Computed values

Task: estimate the a model fitted to full electron-phonon transport (PBEsol, on bands fitted to HSE06's) result for MoSe₂ (molybdenum(IV) selenide) (R3m, #160).
Answer: p-type PF_max (averaged over directions, model fitted to full electron-phonon matrix elements) 21 μW/(cm K²)

Task: estimate the a model fitted to full electron-phonon transport (PBEsol, on bands fitted to HSE06's, with spin-orbit coupling) result for wurtsalt ZnZrN₂ (P3m1, #156).
Answer: p-type PF_max (averaged over directions, model fitted to full electron-phonon matrix elements) 13 μW/(cm K²)